Computed values

Within HSE, C on Si's site next to P on Si's site in β-Si3N4 in P63/m (remark: C_Si–P_Si(-5) can rearrange into a lower defect; C_Si–P_Si(-5) has rearranged away from the named sites; the host may rearrange around C_Si–P_Si(-5); C_Si–P_Si(-5) may not be converged; some electrons of C_Si–P_Si(-5) may be the host's own) is found to have a total magnetic moment in charge state -5 of 0 μ_B. monoclinic Ca₂PtSi₂ in C2/m, #12 was studied in r²SCAN, where its elastic stiffness constant C46 equals 14.7 GPa.